Computed values

formula & space group & functional & frequency of the highest phonon mode [1/cm] & average phonon frequency ⟨ω⟩ [1/cm] & Debye temperature from the first moment of the phonon density of states [K] & maximum phonon gap [1/cm] & zero-point energy [meV atom⁻¹] & specific heat c$_v$ at 298 K [J g⁻¹ K⁻¹] \\
\hline
orthorhombic C$_6$H$_{14}$Cl$_4$N$_4$ & Pnnm, no. 58 & r²SCAN+rVV10 & 3207 & 1164 & 2232 & 977 & 216.4 & 0.968 \\
CaZn & Cmcm & r²SCAN & 184 & 122 & 234 & 0 & 22.7 & 0.458 \\